When a LaOF(001) [P4/nmm]/1L-MoS₂ junction is calculated with r²SCAN+rVV10 (remark: this method missed its lab check), the film k-value (static, out-of-plane) is 10.7.

We ran r²SCAN+rVV10 on I-42d SiO2(001), distorted by relaxation, on Fm-3m HfN(100) (remark: this method missed its lab check) and found that its film k-value (static, out-of-plane) is 4.13.